Computed values

According to DFT-r2SCAN, the (211) surface of Ti2NbGe2 (P4/mbm) has an adsorption energy E_ads of H at the r2SCAN level of -1.378 eV.